DFT results

MoB$_4$ in Immm by r²SCAN → bulk modulus 288 GPa
TiVO3 in R-3 by r²SCAN → bulk modulus 205 GPa
CaPtSn$_2$Si in I4mm by GGA-PBEsol → bulk modulus 82 GPa
Sr$_3$Ag$_2$In in P4/mmm by r²SCAN → bulk modulus 31 GPa